Calculated properties

At the G0W0@r2SCAN level, monoclinic zinc molybdenum oxide shows a calculated least direct gap by G0W0, before the exciton of 3.62 eV.